tetragonal MgVRh2 in P4/mmm / PBEsol / conventional cell volume (Z = 1): 56.37 Å³